Simulation summary

When the (110) surface of BaMg2Si2O7 (C2/c) (ending in half a plane of O over O) is calculated with r2SCAN, the surface formation energy is 0.93 J m-2.

We ran HSE06 on the V_O–V_La pair in rhombohedral perovskite LaAlO₃ and found that its spin magnetic moment in the +2 charge state is 3 μ_B, its spin magnetic moment in the +1 charge state is 2 μ_B, its spin magnetic moment in the 0 charge state is 1 μ_B, its spin magnetic moment in the -1 charge state is 0 μ_B, its spin magnetic moment in the -2 charge state is 1 μ_B and its spin magnetic moment in the -3 charge state is 0 μ_B.